terbium(III) hydride [P-3c1] / HSE06 / undoped Seebeck coefficient (a, 300 K): 33 μV/K / undoped Seebeck coefficient (a, 600 K): 19 μV/K / undoped Seebeck coefficient (a, 900 K): 15 μV/K / undoped Seebeck coefficient (c, 300 K): 113 μV/K / undoped Seebeck coefficient (c, 600 K): 72 μV/K / undoped Seebeck coefficient (c, 900 K): 57 μV/K
interface between amorphous Nb₀.₈La₀.₂O₂.₃ and GaN / r²SCAN with hybrid band edges (remark: a learned potential made the glass; this method failed a lab check: barrier for electrons) / electron barrier: 1.06 eV
FeIr2Zn [C2/m] / r2SCAN / calculated band gap with spin-orbit coupling: 0.00 eV
Sr₂InSbO₆ [P2₁/c] / r2SCAN / electron mass (along b): 0.35 m_e / electron mass (at 6° from the normal to the ab plane): 0.39 m_e / electron mass (at 6° from a): 0.41 m_e
TiV2TaSi4 [Pmm2] / PBEsol / density of states within about 0.2 eV of the Fermi level: 0.509 states/eV per atom
Rb₃V(PO₄)₂ [P-3m1] / HSE06 / calculated least direct gap: 3.19 eV
Tl₂CeU₃O₁₂ [R-3m] / r2SCAN / electrons per atom (filled shells, Ce 4f): 0.9 / band centre from the valence band top (filled shells, Ce 4f): -1.26 eV / electrons per atom (filled shells, U 6d): 1.6 / band centre from the valence band top (filled shells, U 6d): -3.07 eV / electrons per atom (filled shells, U 5f): 2.4 / band centre from the valence band top (filled shells, U 5f): -1.74 eV
La3CoSi3 [C2/m] / r2SCAN / elastic constant (C44): 51.7 GPa / elastic constant (C55): 32.4 GPa / elastic constant (C66): 37.9 GPa / elastic constant (C15): -8.2 GPa / elastic constant (C25): 4.9 GPa / elastic constant (C35): 0.9 GPa
AgCu₂GaTe₄ [I-42m] / r²SCAN+rVV10 / electrons per atom (filled shells, Ag 4d): 9.8 / band centre from the Fermi level (filled shells, Ag 4d): -4.27 eV / electrons per atom (filled shells, Cu 3d): 9.7 / band centre from the Fermi level (filled shells, Cu 3d): -2.57 eV / electrons per atom (filled shells, Ga 4s): 1.2 / band centre from the Fermi level (filled shells, Ga 4s): -7.08 eV
Sr₂FeIrO₆ [P2₁/c] / r²SCAN+U / states at Fermi level with spin-orbit coupling: 0.25 per eV per atom
D019 WIr₃, Cu incorporated on the Ir sublattice, 1 in 18 / r2SCAN / density of states within about 0.4 eV of the Fermi level: 0.549 states/eV per atom
Li₃GaSiO₅ [Pna2₁] / r2SCAN / electron Frohlich coupling: 1.96 / electron polaron binding: 173 meV / electron polaron mass: 0.85 m_e / mean longitudinal polar phonon: 86 meV
Ag₂MnSnTe₄ [I-42m] / r²SCAN+rVV10 / mean on site force constant (Ag): 55 N/m / mean on site force constant (Mn): 82 N/m / mean on site force constant (Sn): 139 N/m / mean on site force constant (Te): 104 N/m
Mg₄Te₃Se [P-4m2] / r²SCAN+rVV10 / density: 3.69 g/cm³ / energy above competing phases: 18 meV/atom / cohesive energy: 3.30 eV/atom
TiAg7Cd3Al3B4 [P3m1] / r2SCAN / volume: 14.8 Å³ per atom
HfMo₂(100) on Gd₂Ti₂O₇(100) / r²SCAN+rVV10 with HSE06 band edges (remark: this method failed a lab check: a barrier's change between two metals on one substrate; 4f levels left out) / electron barrier: 0.44 eV / hole barrier: 4.05 eV
BaMgAu₂Sn [I-4m2] / PBEsol (remark: without LO-TO splitting) / highest zone-center phonon frequency: 208 cm⁻¹
SrHgAs [P-6m2], on the lattice of SrAuAs / PBEsol / elastic constant C44: 33.80 GPa
a-P₁₁Se₈₉ (at.%) / r²SCAN+rVV10 (remark: a learned potential made the glass; this method failed its lab check; its conductivities tend to be low) / Allen-Feldman thermal conductivity (600 K): 0.137 W/(m K)
gallium mononitride, Mo incorporated on the Ga sublattice, in the growth that favours it most / r²SCAN with HSE06 band edges (remark: further charges may be stable) / formation energy with Fermi level in mid gap: 1.76 eV
Lu₂PdO₄ [Cmce] / HSE06 / calculated least direct gap: 2.14 eV / calculated band gap with spin-orbit coupling: 2.05 eV
R-3m KLaS2(10-11) on I-42d ZnGeP2(110) / r²SCAN+rVV10 with HSE06 band edges / valence offset (film less substrate): -1.57 eV / conduction offset (film less substrate): 0.01 eV
AgMnF₄ [I4₁md] / r²SCAN+U / field gradient Vzz (Ag): 7.73 ×10²¹ V/m² / field gradient's asymmetry (Ag): 0.10 / field gradient Vzz (Mn): -0.74 ×10²¹ V/m² / field gradient's asymmetry (Mn): 0.84 / quadrupole coupling size (Mn): 5.90 MHz / highest NQR line (Mn): 1.60 MHz
Mg₄Cd₄S₇Se [P3m1] / GLLB-SC / mean electron effective mass: 0.24 electron masses
(001)-oriented La₂IrIn₈ surface [P4/mmm], terminated by 2 In, with LaIn beneath / r2SCAN / work function: 4.22 eV
ZnNb2Se4 [C2/m] / r2SCAN / field gradient Vzz (Zn): -2.23 ×10²¹ V/m² / field gradient's asymmetry (Zn): 0.65 / quadrupole coupling size (Zn): 6.57 MHz / highest NQR line (Zn): 1.84 MHz / field gradient Vzz (Nb): -2.20 ×10²¹ V/m² / field gradient's asymmetry (Nb): 0.26
plutonium(III) orthophosphate monazite / r2SCAN / magnetisation: 0.79 T
Cs₂CrP₃O₁₀ [P2₁/c] / r²SCAN+U / energy above hull: 0.0 meV/atom / density: 3.54 g/cm³
Pb4Zn2N2AsP [Pm] / PBEsol0 / calculated smallest direct gap: 1.268 eV
Tl₂MgNpS₄ [P2/m] / HSE06 / calculated least direct gap: 2.00 eV
rhombohedral Bi2Se3 [R-3m] / r²SCAN+rVV10 / barrier to sliding: 2.60 meV/Å² / barrier to sliding, at the harder gap if there are two: 2.60 meV/Å²
Y₃RuAg₂ [P4/mmm] / r2SCAN / mean Bader basin volume (Y): 16.2 Å³ / mean Bader basin volume (Ru): 27.8 Å³ / mean Bader basin volume (Ag): 28.8 Å³